Simulation summary

Ho2Mn3Sb3O14 in C2/m was studied in PBE+U, where its cell volume (Z = 2) equals 546.9 Å³.
Within PBEsol, tungsten carbide (WC) in P6_3mc is found to have a unit-cell volume of 99.85 Å³ and a number of formula units Z of 4.
Zn2AlNS2 in Cmc2_1 was studied in PET-MAD-S 1.6 (machine-learned potential), where its volume of the unit cell (24 atoms) equals 385.2 Å³.
Cu6InSb in P-6m2 was studied in r2SCAN, where its unit-cell volume (8 atoms) equals 113.1 Å³ and its volume per atom equals 14.14 Å³.
Within r2SCAN, Ag2(BF4)F2 in Pmc2_1 is found to have a volume of the conventional unit cell of 266.2 Å³ and a number of atoms in the cell of 18.
K5AuAs2 in R-3m was studied in r2SCAN, where its volume of the conventional unit cell (hexagonal axes, 24 atoms) equals 764.5 Å³.
Within BEEF-vdW, LiSnH in P2_1/m is found to have a unit cell volume (6 atoms) of 107.7 Å³.
Within PBEsol, AgCuMgSiSe4 in I-4 is found to have a unit-cell volume of 368.5 Å³, a number of formula units Z of 2 and a volume per atom of 23.03 Å³.
ZnSbP in P3m1 was studied in rVV10, where its cell volume V (Z = 1) equals 64.37 Å³ and its volume per atom equals 21.46 Å³.
Within LDA, Cu3GaN in Pm-3m is found to have a unit cell volume of 58.19 Å³ and a number of atoms in the cell of 5.
Within r²SCAN+rVV10, Ge2AsTe6 in C2/c is found to have a cell volume V (36 atoms) of 1023 Å³ and a volume per atom of 28.41 Å³.
Within r²SCAN+rVV10, SnPt4S7Se3 in P3m1 is found to have a cell volume (Z = 1) of 304.2 Å³.